Computed values

Compound; Space group; System; Method; Remark; Result
AgAu2Zn2; #12; -; r2SCAN; -; "ε2^inter(3 eV) 6.5; ε2^inter(5 eV) 4.1"
Cu3LaZn; #107; -; r2SCAN; -; "11 component of the elastic stiffness tensor in Voigt notation 106 GPa; 12 component of the elastic stiffness tensor in Voigt notation 80.0 GPa; 13 component of the elastic stiffness tensor in Voigt notation 75.6 GPa; 33 component of the elastic stiffness tensor in Voigt notation 115 GPa; 44 component of the elastic stiffness tensor in Voigt notation 12.0 GPa; 66 component of the elastic stiffness tensor in Voigt notation 0.1 GPa"
C24H20BNa; #121; -; HSE06; -; "ε_inf 2.74; real part of the refractive index 1.66; refractive index anisotropy (Δn) 0.061; sub-bandgap reflectance 0.061; electronic polarisability 40.1 Å³ per formula unit"
AgBaInSn2(112) slab; #107; -; r2SCAN; on the In side of (112), C next to In, H to In and Sn; "r2SCAN E_act for CH4_ads dissociation 2.28 eV; DFT-r2SCAN reaction barrier for CH4 dissociation starting from the free molecule and clean surface 2.122 eV; r2SCAN TS energy for CH4 dissociation relative to the gas-phase molecule and clean surface 2.12 eV"
F4MnNa; #14; -; r2SCAN+U; -; "hole effective mass at 2 degrees from the crystallographic c direction 2.1 m_e; hole effective mass along [010] 3.7 m_e; valence-band hole effective mass at an angle of 2° to the reciprocal axis a* 29 m_e"
Li5O6Tc; #12; -; r2SCAN; -; "one-dimensional rms displacement of Li atoms at 0 K 0.087 angstrom; one-dimensional rms displacement of Tc atoms at 0 K 0.032 angstrom; one-dimensional rms displacement of O atoms at 0 K 0.055 angstrom"
O8P2SrZr; #2; -; r2SCAN; -; energy offset between the first and second valence bands 0.03 eV
CH5O3P; P21/c; -; r2SCAN+rVV10; -; "E_hull 0.0 meV/atom; cohesive energy 4.24 eV per atom; ρ_calc 1.72 g/cm³"
SrZn11; #141; -; r2SCAN; -; "electron occupation of the 3d subshell per zinc atom 10; zinc 3d band centre (filled states only, Fermi level at zero) -7.84 eV"
CrGeO6Sb; #102; -; r2SCAN+U; -; volume per atom 10.3 Å³/atom
Mg4TiN4; P-1; -; r2SCAN; -; "N rms displacement from equilibrium along a, ⟨u_a²⟩^(1/2), at 298 K 0.073 angstrom; rms vibrational amplitude of N in the b direction at 298 K 0.073 angstrom; rms thermal displacement of N atoms parallel to c at 298 K 0.070 angstrom"
LaPdGe2; Cmcm; -; r2SCAN; -; net magnetization 0.00 μB per atom
As2SeTe2; #166; -; HSE06+D3; -; E_form -0.05 eV per atom
BiTe2; #12; 2D slab, 3L; r2SCAN+rVV10; -; cleavage energy 0.43 J/m2
As2O4Sn; #14; -; r2SCAN; -; "average on-site IFC (Sn) 137 N/m; average on-site IFC (As) 385 N/m; average on-site IFC (O) 208 N/m"
Hg2O6PbU; #148; -; r2SCAN; -; "me* (DOS) 21 m_e; electron effective density of states (Nc) at room temperature 2.5e+21 cm⁻³; energy of the next conduction band above the lowest one 0.12 eV; mh 2.1 m_e; effective hole mass for density of states calculations 5.1 m_e; 300 K effective density of valence-band states NV 2.9e+20 cm⁻³"
Ge2O7Sm2; #12; -; r2SCAN; -; "ρ_calc 5.69 g/cm³; E_compound − E_competing phases 24 meV/atom"
Cd5Zn2S4Se3; R3m; neutral Se vacancy (site 1 of 3), 42-atom cell; optB88-vdW; -; "calculated largest spacing between adjacent energy levels near the Fermi level 0.612 eV; calculated electronic gap between occupied and empty levels 0.612 eV"
AgPtAsO6; P-31c; -; r2SCAN; -; "mean vibrational frequency 379 cm-1; Debye temperature from the mean phonon frequency 727 K; largest gap in the phonon spectrum 54 cm-1; zero-point energy (ZPE) 70.5 meV/atom; cv at 298 K 0.351 J/(g K)"
Ru4ScY3; #123; -; r2SCAN; -; "Y 4d projected DOS at the Fermi level (states/eV per Y atom) 0.39; Sc 3d projected DOS at the Fermi level (states/eV per Sc atom) 0.34; Ru 4d projected DOS at the Fermi level (states/eV per Ru atom) 0.70"
film of C(0001) [P6_3/mmc] on PdF4(110) [Fdd2]; -; -; r2SCAN+rVV10 with HSE06 band edges; this method failed a lab check: a barrier's change between two metals on one substrate; "n-type barrier height 0.958 eV; p-type barrier height 2.00 eV"
Mn3NbPt12; #123; -; r2SCAN; -; net magnetization 0.00 μB per atom
BaIrPb; P4/nmm; at 6 GPa; optB86b-vdW; -; volume per atom 25.9 Å³/atom
N2Pr4Se3; #15; -; HSE06; 4f levels left out; calculated E_gap 2.14 eV